{"formula": "W5Mo", "sg": "No. 65", "xc": "r2SCAN+SOC", "average DOS within approximately ±0.4 eV of the Fermi level [states/eV per atom]": 0.431}
{"formula": "CrPoI", "sg": "No. 164", "xc": "hybrid DFT (HSE06)", "calculated smallest valence-to-conduction band separation at the same k-point [eV]": 1.62}
{"formula": "alpha-quartz SiO2", "sg": "P3221", "xc": "DFT (r2SCAN)", "vibrational frequency with the highest IR intensity [cm⁻¹]": 1072, "intensity of the strongest IR band [km/mol]": 1151, "sum of IR intensities [km/mol]": 2476, "highest polar longitudinal optical phonon frequency [cm⁻¹]": 1243}
{"formula": "Mg2Nb2MoO8", "sg": "No. 15", "xc": "r2SCAN+U", "Nb–O nearest-neighbor distance [Å]": 1.91, "Mg–O nearest-neighbor distance [Å]": 1.98, "Mo–O nearest-neighbor distance [Å]": 2.13}
{"formula": "mercury(II) chloride", "sg": "No. 62", "xc": "r2SCAN0", "calculated smallest valence-to-conduction band separation at the same k-point [eV]": 5.28, "experiment": "band gap 4.4 eV"}
{"formula": "C10H17Cl4N3V", "sg": "No. 2", "xc": "r2SCAN+rVV10", "V_zz at the V nucleus [×10²¹ V/m²]": 5.72, "V quadrupolar asymmetry parameter η_Q": 0.84, "V quadrupolar coupling constant C_Q (absolute value) [MHz]": 7.19, "highest zero-field quadrupole resonance frequency of the V nuclei [MHz]": 1.43}
{"formula": "potassium hydrogen selenite", "sg": "No. 2", "xc": "DFT (r2SCAN)", "second-order elastic constant C45 [GPa]": -1.0, "second-order elastic constant C46 [GPa]": -0.1, "second-order elastic constant C56 [GPa]": 1.8}
{"formula": "Y4Cu7O16", "sg": "P-1", "xc": "DFT (r2SCAN)", "second-order elastic constant C11 [GPa]": 267, "second-order elastic constant C12 [GPa]": 120, "second-order elastic constant C13 [GPa]": 116, "second-order elastic constant C22 [GPa]": 216, "second-order elastic constant C23 [GPa]": 119, "second-order elastic constant C33 [GPa]": 203}
{"formula": "Mg2CdZnSe4", "sg": "I-42m", "xc": "phonons at Γ and the response to a field (r2SCAN+rVV10)", "static dielectric constant used in AMSET": 8.0, "effective PO phonon energy ħω_PO [meV]": 32}
{"formula": "Li2CdPb", "sg": "No. 216", "xc": "DFT (r2SCAN)", "Li–Cd nearest-neighbor distance [Å]": 3.00, "nearest-neighbour Li–Li distance [Å]": 3.00, "Li–Pb nearest-neighbor distance [Å]": 3.00}
{"formula": "AuAl5Te8", "sg": "No. 111", "xc": "r2SCAN+rVV10 shifted to the HSE06 gap", "n(E ⊥ c) at 589 nm": 3.18, "c-axis refractive index at 589 nm": 3.32}
{"formula": "MgHgSeTe", "sg": "Pmm2", "xc": "LAK", "cell volume per atom [Å^3/atom]": 32}
{"formula": "NaNpPo2", "sg": "R-3m", "xc": "r2SCAN+rVV10", "hole eff. mass (ab plane) [m_0]": 0.26, "hole effective mass along c [m_0]": 2.7}
{"formula": "Cd5TeS4", "sg": "No. 119", "case": "hydrogen at an interstitial site, under the most favorable growth conditions for the defect", "xc": "r2SCAN+rVV10 with HSE06 band edges", "formation energy (charge +1, Fermi level at VBM) [eV]": 0.75, "formation energy (charge -1, Fermi level at VBM) [eV]": 3.13}
{"formula": "CuFeS4", "sg": "P2/m", "xc": "DFT (r2SCAN)", "net spin moment [μB per atom]": 0.0}
{"formula": "Pd12CuBi3", "sg": "No. 123", "xc": "DFT (r2SCAN)", "N(E_F) including spin-orbit coupling [per eV per atom]": 0.46}
{"formula": "AgCuCdSiTe4", "sg": "I-4", "case": "Cd vacancy", "xc": "r2SCAN+rVV10 with HSE06 band edges", "remark": "further charges may be stable", "E(0/−1) - E_VBM [eV]": 0.04, "E_CBM - E(0/−1) [eV]": 1.13, "E(−1/−2) - E_VBM [eV]": 0.15, "E_CBM - E(−1/−2) [eV]": 1.01}
{"formula": "ZrSeS2", "sg": "No. 11", "xc": "r2SCAN+rVV10", "nearest-neighbour S–S distance [Å]": 2.08, "Zr–S nearest-neighbor distance [Å]": 2.61, "Zr–Se nearest-neighbor distance [Å]": 2.74}
{"formula": "TbBi2O4Br", "sg": "No. 123", "case": "300 K", "xc": "DFT (r2SCAN)", "κ_L,a [W m-1 K-1]": 9.9, "κ_ph ∥ b [W m-1 K-1]": 9.9, "κ_ph ∥ c [W m-1 K-1]": 1.5}
{"formula": "KMgAlCl6", "sg": "P-31c", "xc": "r2SCAN+rVV10", "hull distance [meV/atom]": 43, "E_coh per atom [eV per atom]": 3.69, "calculated density [g/cm3]": 2.18}
{"formula": "Zr2ON2", "sg": "No. 1", "case": "nitrogen monovacancy, crystallographic site 1a located at 0.49, 0.8, 0.52", "xc": "r2SCAN with HSE06 band edges", "remark": "further charges may be stable", "no-phonon line energy for hole trapping by the defect in charge state +2 [eV]": 1.51, "mean energy of the phonons coupled to hole capture by a centre of charge +2 [meV]": 49}
{"formula": "Hf3Cu4Ge2", "sg": "No. 189", "xc": "DFT (r2SCAN)", "percentage change in lattice constant a for a volume change of 1%": 0.35, "percentage change in lattice constant c for a volume change of 1%": 0.29}
{"formula": "Y3Pt8Ag", "sg": "No. 160", "xc": "DFT (r2SCAN)", "N(E_F) including spin-orbit coupling [per eV per atom]": 0.58}
{"formula": "NiGeTe4", "sg": "No. 10", "xc": "r2SCAN+rVV10", "interband imaginary permittivity ε″ at 0.5 eV": 41, "interband imaginary permittivity ε″ at 0.75 eV": 38, "interband imaginary permittivity ε″ at 1 eV": 34, "interband imaginary permittivity ε″ at 1.25 eV": 37, "interband imaginary permittivity ε″ at 1.5 eV": 29, "interband imaginary permittivity ε″ at 2 eV": 15}